Within HSE, Hf2ON2 (C2/c) is found to have a volume of 12.5 Å³/atom. monoclinic YScO2Se (P21/m, monoclinic) (temp. 600 K) was studied in r²SCAN, where its median speed (heat carriers along the worst direction) equals 2.1 km/s and its median lifetime (heat carriers along the worst direction) equals 6.6 ps. Cd2MnS3 (P63mc) (+1% biaxial strain in the (11-20) plane) was studied in HSE (remark: not the ground state), where its lowest optical phonon at the zone centre (negative if imaginary) equals 27.64 cm⁻¹. Bi vacancy in AgBiS2 (R-3m) (in the growth that favours it most) was studied in r2SCAN with HSE06 band edges, where its formation energy with Fermi level at valence band top (charge +1) equals 0.94 eV, its formation energy with Fermi level at valence band top (charge -1) equals 1.82 eV and its formation energy with Fermi level at valence band top (charge -3) equals 1.89 eV. hexagonal Zr2Ti2GaC3 (P63/mmc, hexagonal) was studied in r²SCAN, where its shear modulus equals 134 GPa, its Young's modulus equals 318 GPa, its Poisson ratio equals 0.19, its density equals 5.88 g/cm³, its hydrostatic bulk modulus equals 171 GPa and its universal anisotropy index equals 0.05. Within HSE, a Bi antisite on the In site (Bi_In) in monoclinic Bi3InMo2O12 (C2/c, monoclinic) (remark: further charges may be stable) is found to have a transition level above valence band (+2/0) of 1.30 eV and a transition level below conduction band (+2/0) of 2.66 eV. Within r2SCAN+SOC, monoclinic LaFeGa (C2/m, monoclinic) is found to have a magnetic anisotropy constant of 0.59 MJ/m³, a magnetic anisotropy energy of 0.24 meV per magnetic atom, a magnetic anisotropy field of 4.7 T, a magnetic hardness parameter of 2.75, a bound on the energy product of 20 kJ/m³ and a spin magnetisation of 0.31 T. Within r2SCAN+SOC, conduction electrons in orthorhombic La3SiN4F (Pnma, orthorhombic) is found to have a Seebeck coefficient at 300 K (doping 1e+18 per cm³) of -548 μV/K, a Seebeck coefficient at 300 K (doping 1e+19 per cm³) of -351 μV/K, a Seebeck coefficient at 300 K (doping 1e+20 per cm³) of -168 μV/K and a Seebeck coefficient at 300 K (doping 1e+21 per cm³) of -49 μV/K. Within r2SCAN+U, the (001) surface of V3O5 (P2/c) is found to have an adsorption energy of H on an anion of -0.66 eV. Within an estimate of Ce³⁺'s light (r2SCAN+U ΔSCF and a learned potential's force constants), monoclinic Li4Ca3Si2N6 (C2/m, monoclinic) is found to have an estimated Stokes shift of Ce³⁺ of 0.20 eV and an estimated width of each of Ce³⁺'s two emission bands at 300 K of 198 meV. Within r2SCAN+rVV10 and r2SCAN, β-lead(II) oxide (Pbcm, orthorhombic) is found to have an electron Frohlich coupling of 1.49, an electron polaron binding of 60 meV, an electron polaron mass of 0.45 m_e and a mean longitudinal polar phonon of 40 meV. The (21-37) facet of rhombohedral ScTi2Tc4 (R-3m, rhombohedral) was studied in r²SCAN, where its surface energy equals 2.75 J/m2. Co7Cu (Fm-3m) was studied in BEEF-vdW, where its elastic constant C44 equals 123.2 GPa, its largest spin moment on one atom equals 1.711 μB, its Poisson's ratio (Hill average) equals 0.306, its longitudinal speed of sound in a polycrystal equals 5.748 km/s, its transverse speed of sound in a polycrystal equals 3.036 km/s and its elastic Debye temperature equals 452.0 K. Cs2(O2)Br (C2/m) was studied in HSE, where its sizes of the largest moments within atomic spheres (O) equals 0.31 μB. Within r2SCAN+rVV10, NbIrSe4 (Pmn21) is found to have an exfoliation energy of 22.6 meV/Å², an exfoliation energy of 80 meV/atom and a layer ionisation energy of 5.35 eV. tetragonal ZrNbCu2Ge4 (P4mm, tetragonal) was studied in r²SCAN, where its unscreened plasma energy of free electrons equals 3.22 eV, its least unscreened plasma energy over polarisations equals 1.84 eV, its lowest plasmon equals 18.14 eV, its sunlight absorbed by an opaque piece equals 44 %, its daylight through a 10 nm film equals 18 % and its width of hyperbolic range equals 0.07 eV. GdYCu2O2S2 (P4mm) was studied in r²SCAN, where its Neel temperature equals 3.6 K, its mean field temperature equals 8.6 K, its Curie Weiss temperature equals -8.3 K, its magnon bandwidth equals 0.64 meV and its fastest magnon speed equals 0.26 km/s. The magnesium–zinc anti-site defect pair in cubic ordered Mg0.75Zn0.25Te (P-43m, cubic) (charge: 0) was studied in r2SCAN+rVV10, where its energy to exchange two nearby atoms equals -0.05 eV. orthorhombic ordered Sr0.5Ca0.5Au2 (Immm, orthorhombic) was studied in r²SCAN, where its width of hyperbolic range equals 0.25 eV and its mean interband ε2 from 800 to 2500 nm equals 9.5. Within HSE06+SOC, monoclinic Ag2HgSnTeS3 (Cm, monoclinic) is found to have a undoped conductivity over relaxation time (best conducting, 600 K) of 0.011 ×10¹⁸ per Ω m s, a undoped conductivity over relaxation time (best conducting, 900 K) of 0.17 ×10¹⁸ per Ω m s, a undoped conductivity over relaxation time (second, 600 K) of 0.0091 ×10¹⁸ per Ω m s, a undoped conductivity over relaxation time (second, 900 K) of 0.14 ×10¹⁸ per Ω m s, a undoped conductivity over relaxation time (third, 600 K) of 0.0074 ×10¹⁸ per Ω m s and a undoped conductivity over relaxation time (third, 900 K) of 0.11 ×10¹⁸ per Ω m s. triclinic Ga3V8Mo4S24 (P1, triclinic) was studied in r²SCAN, where its hole mass (at 9° from a) equals 18 m_e and its hole mass (at 8° from [1−11]) equals 38 m_e. Within r2SCAN shifted to the HSE06 gap, monoclinic KGd2CuMo4O16 (C2/c, monoclinic) is found to have a computed onset above band gap of 0.04 eV, an onset of direct absorption at 10 per μm of 2.27 eV, a direct absorption at 589 nm of 0.00 per μm and an efficiency of an ideal solar cell 0.5 μm thick by direct absorption of 19.3 %. Within r2SCAN+rVV10, non-crystalline Si0.86N0.14 (mass density 2.564 g cm⁻³) (remark: a learned potential made the glass) is found to have a Cahill-Pohl minimum thermal conductivity at 300 K of 1.2 W/(m K), a Cahill-Pohl minimum thermal conductivity at high temperature of 1.5 W/(m K), a longitudinal speed of sound of 8.22 km/s and a transverse speed of sound of 4.63 km/s. Within r2SCAN+D3(BJ), a freestanding sheet of rhombohedral boron monoselenide (R-3m, rhombohedral) (number of layers: 4) is found to have a mean distance to the nearest neighbour of 1.885 Å, a height between the outermost atoms of 24.72 Å and a mean spacing of the layers of 7.067 Å. N on O's site in Cu2WO4 (P-1) (site 2i at 0.13 0.66 0.6) was studied in r2SCAN with HSE06 band edges (remark: further charges may be stable), where its unpaired electrons (charge 0) equals 1 and its unpaired electrons (charge -1) equals 0.00. Within r²SCAN, hexagonal Ca3Au7Sn3 (P63/m, hexagonal) is found to have a field gradient Vzz (Ca) of -2.11 ×10²¹ V/m², a field gradient's asymmetry (Ca) of 0.11, a quadrupole coupling size (Ca) of 2.08 MHz and a highest NQR line (Ca) of 0.446 MHz. cubic ScCoRuAl (F-43m, cubic) was studied in r2SCAN+SOC, where its magnetic anisotropy constant equals 0.25 MJ/m³ and its magnetic anisotropy energy equals 0.090 meV per magnetic atom. Within r²SCAN, the (001) surface of Sr5Ag2Zn (I4/mcm) (ending in Zn over 2 Sr and, on the other side, ending in 2 Sr over SrAg2) is found to have a mean surface energy of 0.47 J/m² and a mean tensile surface stress averaged over directions of -0.3 N/m. triclinic Ag2Ga4Al3 (P-1, triclinic) was studied in r²SCAN, where its mean Bader charge (Ag) equals -0.62 e, its mean Bader charge (Ga) equals -0.36 e and its mean Bader charge (Al) equals 0.89 e. tetragonal ordered CaSe0.8Te0.2 (I4/m, tetragonal) (under biaxial strain of -3% in the (001) plane) was studied in r2SCAN+D3(BJ)-ATM, where its lowest optical phonon at the zone centre (negative if imaginary) equals 74.95 cm⁻¹, its mean electronic relative permittivity equals 5.439, its long-wavelength refractive index (mean over directions) equals 2.332 and its birefringence (extraordinary less ordinary index) equals -0.024. Within MACE-MPA-0+D3(BJ) (machine-learned potential), a freestanding sheet of monoclinic ZrSnS4 (P21/m, monoclinic) (1-layer) is found to have a cleavage energy of 0.41 J/m2. BaZrSeS2 (P4/mmm) was studied in r2SCAN+rVV10, where its volume equals 26.4 Å³/atom.